Computed values

With r2SCAN meta-GGA, we obtain for cubic FeCoAlSi (F-43m) an E_hull of 20 meV per atom, a cohesive energy of 4.81 eV/atom, a N(EF) of 0.21 per eV per atom, a γ_band of 2.00 mJ/(mol K²) and a density ρ of 6.60 g cm⁻³.
Calculations on rhombohedral Ca2PI (R-3m) with DFT (PBEsol) yield a lowest ω_opt(Γ) (< 0 if imaginary) of 70.57 1/cm, an average linear thermal expansion coefficient at 300 K of 18.36 ppm/K, an α⊥c(300 K) of 15.85 ppm/K, a linear expansion coefficient α∥c at 300 K of 23.36 ppm/K, a Grüneisen constant γ at 300 K of 1.466 and an isobaric heat capacity at 300 K of 96.48 J/(mol K).
With r2SCAN, harmonic, we obtain for rhombohedral barium orthovanadate (Ba3V2O8) (R-3m) a r2SCAN ratio of the top to the bottom of the first phonon gap (1 if gapless) of 1.36, a DFT-r2SCAN zero point energy of 61.5 meV per atom and a r²SCAN-calculated S_vib at 298 K of 337 J/(mol K).
Calculations on monoclinic BaMoAgP3 (Pm) with PET-MAD, harmonic, on a structure that the potential relaxed and DFT didn't yield an ω_upper/ω_lower of the lowest phonon gap (MLIP, 1 if none) of 1.04, a zero-point energy from a machine-learned potential of 37.6 meV per atom and a vibrational entropy at 298 K by a learned potential of 194.4 J/(mol K).